Simulation summary

When Ga4TeSeS2 in Cm is calculated with PET-OMat-S+D3(BJ) (machine-learned potential), the volume of the conventional unit cell is 395.8 Å³, the number of formula units Z is 2 and the volume per atom is 24.74 Å³. When TiMoC in P3m1, No. 156 is calculated with GGA-PBE, the unit-cell volume (3 atoms) is 37.95 Å³ and the volume per atom is 12.65 Å³. When RaCu2ThSe4 in C2/m, No. 12 is calculated with r²SCAN+rVV10, the unit-cell volume (16 atoms) is 427.5 Å³. We ran r²SCAN+rVV10 on X2-yttrium oxyorthosilicate and found that its unit cell volume is 846.1 Å³, its number of formula units Z is 8 and its volume per atom is 13.22 Å³. We ran GGA-PBE on rock-salt ZrN in Fm-3m and found that its unit-cell volume (8 atoms) is 97.52 Å³ and its volume per atom is 12.19 Å³. When SrY2Ag in P4mm, No. 99 is calculated with r²SCAN, the volume of the unit cell is 130.2 Å³, the number of atoms in the cell is 4 and the volume per atom is 32.55 Å³. When copper monoxide in Cmce, No. 64 is calculated with r²SCAN+rVV10, the unit cell volume is 159.4 Å³, the number of atoms in the cell is 16 and the volume per atom is 9.964 Å³. When A15 V3Ge is calculated with r²SCAN+rVV10, the unit-cell volume is 105.4 Å³ and the number of formula units Z is 2. We ran r²SCAN on Au3Sn2Ge2 in C2/m and found that its unit cell volume is 305.9 Å³, its number of atoms in the cell is 14 and its volume per atom is 21.85 Å³. We ran r²SCAN on CsCoO2 in P4/nmm (remark: not the ground state) and found that its conventional cell volume is 139.5 Å³, its number of atoms in the cell is 8 and its volume per atom is 17.44 Å³. We ran rev-vdW-DF2 on AgZnSn in F-43m, No. 216 and found that its conventional cell volume is 259.9 Å³, its number of formula units Z is 4 and its volume per atom is 21.66 Å³. When RuAg in Pm-3m is calculated with PET-OMAD-S (machine-learned potential), the unit cell volume is 29.73 Å³ and the number of atoms in the cell is 2. When Pd4PtAg3 in Pm is calculated with PET-OMAD-S (machine-learned potential), the cell volume V (Z = 1) is 122.3 Å³. We ran PBE+D3 on Ba5Ta4O15 in P-3m1, No. 164 and found that its unit cell volume is 345.4 Å³ and its number of atoms in the cell is 24. When Ca4PdIn in C2/c, No. 15 is calculated with GGA-PBEsol, the unit cell volume is 704.2 Å³, the number of formula units Z is 4 and the volume per atom is 29.34 Å³. When FeSi-type manganese silicide is calculated with r²SCAN, the cell volume is 94.59 Å³, the number of atoms in the cell is 8 and the volume per atom is 11.82 Å³. We ran r²SCAN+rVV10 on NbI3Cl in C2/m, No. 12 and found that its unit cell volume is 672.2 Å³ and its number of atoms in the cell is 20. We ran r²SCAN on TaW in Pm-3m and found that its cell volume (Z = 1) is 33.60 Å³. When Li3ZnSn in R3m is calculated with GGA-PBE, the unit cell volume (hexagonal axes, 15 atoms) is 254.7 Å³. When RbTlHg2Sb2 in P-3m1, No. 164 is calculated with MACE-MPA-0+D3(BJ) (machine-learned potential), the unit cell volume (6 atoms) is 195.9 Å³. When HfIn2Ga in I-4m2, No. 119 is calculated with r²SCAN, the conventional cell volume is 163.2 Å³, the number of atoms in the cell is 8 and the volume per atom is 20.40 Å³. When NaNbSiO5 in P2_1/c, No. 14 is calculated with r²SCAN+rVV10, the conventional cell volume (Z = 4) is 385.3 Å³ and the volume per atom is 12.04 Å³. When Ti3ZrRu4 in C2/m, No. 12 is calculated with MACE-MPA-0 (machine-learned potential), the unit cell volume is 492.1 Å³, the number of formula units Z is 4 and the volume per atom is 15.38 Å³. We ran r²SCAN on wurtzite magnesium telluride and found that its unit-cell volume (4 atoms) is 135.3 Å³ and its volume per atom is 33.82 Å³.